Computed values

| Compound | Symmetry | Case | Method | Remark | Specific surface energy [J m⁻²] |
|---|---|---|---|---|---|
| Ca2Rh2Sb | C2/c | (100) surface, 14.4 Å film | optPBE-vdW | doubtful: it includes the strain energy of another functional's geometry | 1.17 |
| Tl₂Ba₅Mn₅(SO₄)₁₂(11̄1) surface | P1 | - | r²SCAN+U | perhaps lowered by a distortion | 0.46 |
| TlIn₂GaTe₄(001) surface | I222 | - | r²SCAN+rVV10 | - | 0.31 |
| Mg₃IrAu₂(110) surface | P4/mmm | 13.4 Å film | r2SCAN | - | 1.29 |
| α-TiAu(100) surface | - | terminated by TiAu over TiAu | r2SCAN | - | 2.01 |
| Ba4SbTe2Br | I4/mmm | (100) surface, 6.9 Å film | HSE06 | - | 0.26 |
| Hf₂Ni₂GaBi(010) surface | I4̄2d | 8.5 Å film | r²SCAN-L | doubtful: it includes the strain energy of another functional's geometry | 1.71 |
| Na₂Ca₁₁Mg₂₁Ga₂O₃₆(101̄1) surface | P3m1 | - | r2SCAN | may be polar | 2.13 |
| NaLi₃CuAgSb₂(011) surface | Pmm2 | - | r²SCAN+rVV10 | may be polar | 0.59 |
| InSb₃Se₆(201̄) surface | P2₁/m | - | r²SCAN+rVV10 | - | 0.22 |
| Ag2CdSiS3Se | Cm | (010) surface, 7.8 Å film | PBEsol | - | 0.41 |
| RbAu₃Cd₅(001) surface | Cmcm | - | r2SCAN | - | 0.53 |
| BeGeAs2 | I-42d | (112) surface | r²SCAN+rVV10 | may be polar | 1.21 |
| Zr₃Ag₄(107) surface | I4/mmm | - | r2SCAN | - | 1.57 |
| Dy2Ir2Zn | Immm | (112) surface | r2SCAN | - | 1.39 |
| MnFe₆Ge₆(101̄1) surface | P6/mmm | 3.8 Å film | PBEsol | - | 1.53 |